Computed values

r2SCAN meta-GGA run on TiTaIrPt (I-4m2) finished: Ti 3d PDOS at E_F (states/eV/Ti atom) = 1.34, Ta 5d PDOS at E_F (states/eV/Ta atom) = 0.93, Ir 5d PDOS at E_F (states/eV/Ir atom) = 0.33, Pt 5d PDOS at E_F (states/eV/Pt atom) = 0.19
HSE06 + SOC run on magnesium indium selenide (R3̄m, no. 166), electron transport finished: S at carrier concentration 1e+18 cm⁻³ and T = 600 K = -338 μV/K, S at carrier concentration 1e+19 cm⁻³ and T = 600 K = -157 μV/K, S at carrier concentration 1e+20 cm⁻³ and T = 600 K = -48 μV/K
r²SCAN+rVV10 run on As₂CuSb (I4̄2d, no. 122) finished: ΔH_f = 0.1 eV per atom
r2SCAN meta-GGA run on Al₃GaIrSr (Pmma, no. 51) finished: plasma frequency = 3.95 eV, rms electron group velocity at E_F = 6.41 ×10⁵ m/s, ρλ = 21.4 ×10⁻¹⁶ Ω m², lowest plasma frequency ω_p = 3.08 eV, maximum plasma energy ħω_p = 4.51 eV, figure of merit ρλ along the optimal transport axis = 17.1 ×10⁻¹⁶ Ω m²
r²SCAN+U run on orthorhombic lithium hexafluoroferrate finished: average phonon frequency of the Li atoms = 358 1/cm, average phonon frequency of the Fe atoms = 279 1/cm, average phonon frequency of the F atoms = 289 1/cm
r²SCAN+rVV10 shifted to the HSE06 gap run on ClS₂TlZr (P2₁/m, no. 11) finished: n(0) = 2.58, electronic contribution to the dielectric constant = 6.68, n(589 nm) = 2.89, Δn(λ → ∞) = 0.258, birefringence at 589 nm = 0.450, energy at which direct absorption first reaches 1 per micrometre = 2.25 eV
r²SCAN+rVV10 run on C9H4Ag2N2O3 (C2/c) finished: atomic volume = 13 Å³/atom
r2SCAN meta-GGA run on CaP₂Pd₄Sn (P4/mmm, no. 123) finished: bulk modulus K = 123 GPa